Task: estimate the DFT (r2SCAN) result for NiCuAl₂ (Fm-3m).
Answer: reflectance (λ = 450 nm) 66 %, reflectance (λ = 550 nm) 58 %, reflectance (λ = 633 nm) 54 % and reflectance (λ = 650 nm) 53 %

Q: What does DFT (r2SCAN) give for SrCa₅Au₆ (Cmmm)?
A: The reflectance (λ = 450 nm) is 44 %, the reflectance (λ = 550 nm) is 35 %, the reflectance (λ = 633 nm) is 60 % and the reflectance (λ = 650 nm) is 64 %.

Q: What does DFT (r2SCAN) give for Ni₂RuZn (P4/mmm)?
A: The reflectance (λ = 450 nm) is 67 %, the reflectance (λ = 550 nm) is 68 %, the reflectance (λ = 633 nm) is 66 % and the reflectance (λ = 650 nm) is 66 %.

Task: estimate the DFT (r2SCAN) result for PdAg₄Au₃ (C2/m).
Answer: reflectance (λ = 450 nm) 53 %, reflectance (λ = 550 nm) 64 %, reflectance (λ = 633 nm) 72 % and reflectance (λ = 650 nm) 74 %

Q: What does r2SCAN+rVV10 give for Sr2CaYTe4 (P2/m)?
A: The reflectance (λ = 450 nm) is 21 %, the reflectance (λ = 550 nm) is 16 %, the reflectance (λ = 633 nm) is 13 % and the reflectance (λ = 650 nm) is 12 %.

Q: What does DFT (r2SCAN) give for La₂PdPt₄Sn₃ (P-4m2)?
A: The reflectance (λ = 450 nm) is 41 %, the reflectance (λ = 550 nm) is 50 %, the reflectance (λ = 633 nm) is 51 % and the reflectance (λ = 650 nm) is 51 %.

Task: estimate the r2SCAN+rVV10 result for Y3SbSe2 (P-3m1).
Answer: reflectance (λ = 450 nm) 25 %, reflectance (λ = 550 nm) 25 %, reflectance (λ = 633 nm) 25 % and reflectance (λ = 650 nm) 25 %

Q: What does DFT (r2SCAN) give for Cr₂Ni₉Rh (P4/mmm)?
A: The reflectance (λ = 450 nm) is 64 %, the reflectance (λ = 550 nm) is 62 %, the reflectance (λ = 633 nm) is 65 % and the reflectance (λ = 650 nm) is 65 %.

Q: What does DFT (r2SCAN) give for Cr₂C (P-3m1)?
A: The reflectance (λ = 450 nm) is 56 %, the reflectance (λ = 550 nm) is 61 %, the reflectance (λ = 633 nm) is 59 % and the reflectance (λ = 650 nm) is 58 %.

Q: What does DFT (r2SCAN) give for HfZr₆Ti (Amm2)?
A: The reflectance (λ = 450 nm) is 61 %, the reflectance (λ = 550 nm) is 64 %, the reflectance (λ = 633 nm) is 62 % and the reflectance (λ = 650 nm) is 63 %.

Task: estimate the DFT (r2SCAN) result for Mg5PdZn4 (P4/mmm).
Answer: reflectance (λ = 450 nm) 78 %, reflectance (λ = 550 nm) 84 %, reflectance (λ = 633 nm) 86 % and reflectance (λ = 650 nm) 86 %

Task: estimate the DFT (r2SCAN) result for CaYAg₂ (P4/mmm).
Answer: reflectance (λ = 450 nm) 42 %, reflectance (λ = 550 nm) 43 %, reflectance (λ = 633 nm) 50 % and reflectance (λ = 650 nm) 58 %

Q: What does DFT (r2SCAN) give for V3Zn3C (Fd-3m)?
A: The reflectance (λ = 450 nm) is 52 %, the reflectance (λ = 550 nm) is 47 %, the reflectance (λ = 633 nm) is 51 % and the reflectance (λ = 650 nm) is 52 %.

Task: estimate the DFT (r2SCAN) result for Rh₅In₄Sn (P4/mmm).
Answer: reflectance (λ = 450 nm) 46 %, reflectance (λ = 550 nm) 48 %, reflectance (λ = 633 nm) 46 % and reflectance (λ = 650 nm) 46 %

Q: What does DFT (r2SCAN) give for MoB₃ (R-3m)?
A: The reflectance (λ = 450 nm) is 52 %, the reflectance (λ = 550 nm) is 44 %, the reflectance (λ = 633 nm) is 43 % and the reflectance (λ = 650 nm) is 43 %.

Task: estimate the r2SCAN+rVV10 result for SrLa₂AlO (P4/mmm).
Answer: reflectance (λ = 450 nm) 52 %, reflectance (λ = 550 nm) 55 %, reflectance (λ = 633 nm) 59 % and reflectance (λ = 650 nm) 59 %

Task: estimate the DFT (r2SCAN) result for Ag₃GeF₆ (Pnnm).
Answer: reflectance (λ = 450 nm) 17 %, reflectance (λ = 550 nm) 12 %, reflectance (λ = 633 nm) 8 % and reflectance (λ = 650 nm) 8 %

Q: What does DFT (r2SCAN) give for CaAuAs (P63/mmc)?
A: The reflectance (λ = 450 nm) is 44 %, the reflectance (λ = 550 nm) is 49 %, the reflectance (λ = 633 nm) is 49 % and the reflectance (λ = 650 nm) is 47 %.

Q: What does DFT (r2SCAN) give for YNiGa₃Al (Cmcm)?
A: The reflectance (λ = 450 nm) is 58 %, the reflectance (λ = 550 nm) is 58 %, the reflectance (λ = 633 nm) is 59 % and the reflectance (λ = 650 nm) is 59 %.

Q: What does DFT (r2SCAN) give for TaNbMn (I4mm)?
A: The reflectance (λ = 450 nm) is 63 %, the reflectance (λ = 550 nm) is 62 %, the reflectance (λ = 633 nm) is 61 % and the reflectance (λ = 650 nm) is 61 %.

Q: What does DFT (r2SCAN) give for ZrSnS₂ (P6₃/mmc)?
A: The reflectance (λ = 450 nm) is 36 %, the reflectance (λ = 550 nm) is 34 %, the reflectance (λ = 633 nm) is 43 % and the reflectance (λ = 650 nm) is 45 %.

Q: What does DFT (r2SCAN) give for NdNi₄Si (Cmmm)?
A: The reflectance (λ = 450 nm) is 53 %, the reflectance (λ = 550 nm) is 60 %, the reflectance (λ = 633 nm) is 63 % and the reflectance (λ = 650 nm) is 64 %.

Q: What does DFT (r2SCAN) give for LaMgIn₄O₈ (R3m)?
A: The reflectance (λ = 450 nm) is 7 %, the reflectance (λ = 550 nm) is 6 %, the reflectance (λ = 633 nm) is 4 % and the reflectance (λ = 650 nm) is 5 %.

Task: estimate the DFT (r2SCAN) result for TcPt₃ (I4/mmm).
Answer: reflectance (λ = 450 nm) 69 %, reflectance (λ = 550 nm) 73 %, reflectance (λ = 633 nm) 76 % and reflectance (λ = 650 nm) 77 %

Q: What does DFT (r2SCAN) give for Ba₂Pt₂In₃Sn (Cm)?
A: The reflectance (λ = 450 nm) is 45 %, the reflectance (λ = 550 nm) is 48 %, the reflectance (λ = 633 nm) is 51 % and the reflectance (λ = 650 nm) is 52 %.

Q: What does DFT (r2SCAN) give for ScTiP₂ (R-3m)?
A: The reflectance (λ = 450 nm) is 42 %, the reflectance (λ = 550 nm) is 41 %, the reflectance (λ = 633 nm) is 43 % and the reflectance (λ = 650 nm) is 42 %.

Task: estimate the r2SCAN+rVV10 result for InTi₄Se₈ (R-3m).
Answer: reflectance (λ = 450 nm) 26 %, reflectance (λ = 550 nm) 30 %, reflectance (λ = 633 nm) 40 % and reflectance (λ = 650 nm) 41 %

Q: What does DFT (r2SCAN) give for Ca₂Cu₃Ge₅ (Ibam)?
A: The reflectance (λ = 450 nm) is 54 %, the reflectance (λ = 550 nm) is 53 %, the reflectance (λ = 633 nm) is 53 % and the reflectance (λ = 650 nm) is 54 %.

Q: What does DFT (r2SCAN) give for Sc2Pd2GaAl3 (Cm)?
A: The reflectance (λ = 450 nm) is 48 %, the reflectance (λ = 550 nm) is 54 %, the reflectance (λ = 633 nm) is 56 % and the reflectance (λ = 650 nm) is 56 %.

Task: estimate the r2SCAN+rVV10 result for LaPd₂Bi₂ (P4/nmm).
Answer: reflectance (λ = 450 nm) 45 %, reflectance (λ = 550 nm) 52 %, reflectance (λ = 633 nm) 49 % and reflectance (λ = 650 nm) 49 %

Q: What does DFT (r2SCAN) give for Y₂Rh₅Al₂Sn (P4/mbm)?
A: The reflectance (λ = 450 nm) is 41 %, the reflectance (λ = 550 nm) is 56 %, the reflectance (λ = 633 nm) is 59 % and the reflectance (λ = 650 nm) is 59 %.

Q: What does DFT (r2SCAN) give for FeNi5Al4 (P4/mmm)?
A: The reflectance (λ = 450 nm) is 46 %, the reflectance (λ = 550 nm) is 41 %, the reflectance (λ = 633 nm) is 45 % and the reflectance (λ = 650 nm) is 47 %.